First-principles data

With rigid-ion Morse (force field), we obtain for Mg2Zn3O5 in Imm2, No. 44 a unit cell volume of 236.8 Å³ and a number of formula units Z of 2. With DFT-r2SCAN, we obtain for ZnCu4NiSe8 in R3m, No. 160 a unit cell volume (hexagonal axes) of 808.0 Å³, a number of atoms in the cell of 42 and a volume per atom of 19.24 Å³. Calculations on rhombohedral LaCoO3 with MACE-MPA-0 (machine-learned potential) yield a unit cell volume (hexagonal axes) of 359.0 Å³, a number of formula units Z of 6 and a volume per atom of 11.97 Å³. Calculations on HgZnTe2 in I-42d, No. 122 with DFT-PBEsol yield a unit cell volume of 495.0 Å³ and a number of formula units Z of 4.